Calculations on trigonal Ca₃MgFe₂O₉ (P-3m1) with r2SCAN yield a volume of 10.6 Å³/atom. With r²SCAN+rVV10, we obtain for Au2SeCl6 (C2/c) a volume of 25.9 Å³/atom. Calculations on CePuO4 (R-3m) with r²SCAN+U yield a volume of 13.3 Å³/atom. Calculations on orthorhombic Y₃AgS (Pnma) with r2SCAN yield a volume of 25.6 Å³/atom.